Computed values

SrLaMnTaO6 [Pc] / r²SCAN, by a search for non-collinear orders / net moment μ_net with unconstrained spin directions: 0.00 μB per formula unit